Calculated properties

1. marcasite FeTe2 (Pnnm): r2SCAN shear modulus 80.0 GPa, Young's modulus 188 GPa, Poisson ratio 0.18, density 8.13 g/cm³, hydrostatic bulk modulus 97.3 GPa, universal anisotropy index 0.21; vs expt.: density 8.092 g/cm³ (frohbergite, 298 K, X-ray cell volume)
2. Mn$_{2}$Al (I4/mmm): r2SCAN shear modulus 76 GPa, Young's modulus 177 GPa
3. MgAuIn (F-43m): r2SCAN shear modulus 23.3 GPa, Young's modulus 63.3 GPa, Poisson ratio 0.36, density 8.31 g/cm³, hydrostatic bulk modulus 73.9 GPa, universal anisotropy index 0.02
4. V5Mo3 (Cmmm): r2SCAN shear modulus 58.6 GPa, Young's modulus 161 GPa, Poisson ratio 0.38, density 7.99 g/cm³, hydrostatic bulk modulus 222 GPa, universal anisotropy index 1.8
5. ScPd$_{2}$In$_{2}$ (P$\bar{3}$m1): r2SCAN shear modulus 44.2 GPa, Young's modulus 117 GPa, Poisson ratio 0.32, density 8.13 g/cm³, hydrostatic bulk modulus 106 GPa, universal anisotropy index 0.27
6. K$_{2}$Al$_{2}$O(OH)$_{6}$ (Aea2): r2SCAN shear modulus 16 GPa, Young's modulus 42 GPa
7. CaCuIn$_{5}$ (P4/mmm): r2SCAN shear modulus 15 GPa, Young's modulus 41 GPa
8. Li$_{2}$PdP$_{2}$O$_{7}$ (Imma): r2SCAN shear modulus 21.5 GPa, Young's modulus 52.9 GPa, Poisson ratio 0.23, density 3.27 g/cm³, hydrostatic bulk modulus 27.3 GPa, universal anisotropy index 3.4
9. Y$_{2}$Fe$_{2}$Ga$_{2}$C (C2/m): r2SCAN shear modulus 43 GPa
10. La$_{3}$Cu$_{2}$Sb$_{4}$ (I$\bar{4}$2d): r2SCAN shear modulus 34 GPa, Young's modulus 88 GPa
11. Hf$_{4}$CuIn (P4/mmm): r2SCAN shear modulus 60.9 GPa, Young's modulus 155 GPa, Poisson ratio 0.27, density 12.2 g/cm³, hydrostatic bulk modulus 113 GPa, universal anisotropy index 0.60
12. CaAg3Al2 (P6/mmm): r2SCAN shear modulus 40.8 GPa, Young's modulus 105 GPa, Poisson ratio 0.28, density 5.87 g/cm³, hydrostatic bulk modulus 80.6 GPa, universal anisotropy index 0.07